Computed values

- TaNi3Se4 (space group P-43m, cubic): r2SCAN sizes of spin moments (with spin-orbit coupling, Ni) 0.81 μB, net spin moment (with spin-orbit coupling) 2.99 μB per formula unit
- Ba(BrO3)2 (space group C2/c, monoclinic): r2SCAN shear modulus 15.4 GPa, Young's modulus 37.3 GPa, Poisson ratio 0.21, density 3.99 g/cm³, hydrostatic bulk modulus 17.6 GPa, universal anisotropy index 3.3
- Ni2In2Bi(11-20) surface (space group P3m1, trigonal), 6.6 Å thin film: PBEsol work function 4.33 eV
- C18H12CuKN2O2(001) surface (space group P-1, triclinic), terminated by H (out of CH) over H, H (out of CH), C, C, C, C (out of CH), 2 H, C, C (out of CH) and CH, from the bulk band edges: HSE06 surface electron affinity 2.11 eV